Simulation summary

Mn$_2$AlC (P6$_3$/mmc, No. 194) by DFT-r2SCAN => orbital-resolved DOS at E$_F$ for Mn 3d (eV⁻¹ per Mn atom) 0.54, orbital-resolved DOS at E$_F$ for Al 3p (eV⁻¹ per Al atom) 0.11, orbital-resolved DOS at E$_F$ for C 2p (eV⁻¹ per C atom) 0.034
Sc$_3$Pd$_2$Pt (P$\bar{3}$m1, No. 164) by DFT-r2SCAN => orbital-resolved DOS at E$_F$ for Sc 3d (eV⁻¹ per Sc atom) 0.64, orbital-resolved DOS at E$_F$ for Pd 4d (eV⁻¹ per Pd atom) 0.22, orbital-resolved DOS at E$_F$ for Pt 5d (eV⁻¹ per Pt atom) 0.21
CaY$_2$Ni$_9$ (R3m, No. 160) by DFT-r2SCAN => orbital-resolved DOS at E$_F$ for Ca 3d (eV⁻¹ per Ca atom) 0.20, orbital-resolved DOS at E$_F$ for Y 4d (eV⁻¹ per Y atom) 0.41, orbital-resolved DOS at E$_F$ for Ni 3d (eV⁻¹ per Ni atom) 0.67
La8Co2In3 (Pmn21) by DFT-r2SCAN => orbital-resolved DOS at E$_F$ for La 5d (eV⁻¹ per La atom) 0.69, orbital-resolved DOS at E$_F$ for La 4f (eV⁻¹ per La atom) 0.076, orbital-resolved DOS at E$_F$ for Co 3d (eV⁻¹ per Co atom) 0.42, orbital-resolved DOS at E$_F$ for In 5s (eV⁻¹ per In atom) 0.016, orbital-resolved DOS at E$_F$ for In 5p (eV⁻¹ per In atom) 0.33